DFT results

NbTaP2 (No. 174) was studied in GGA-PBE, where its cell volume equals 218.4 Å³ and its number of formula units Z equals 3.